Calculated properties

formula	space group	theory	result
NaAuAl2Se4	I-4	PBEsol	cell volume V (16 atoms) 399.2 Å³
Cu9Sn2Rh	Immm	PBEsol	cell volume V (24 atoms) 316.7 Å³